Calculated properties

HSE06 gives C13H14Cl2CoN2 in P2_1/m, monoclinic a calculated minimum direct band gap of 4.06 eV.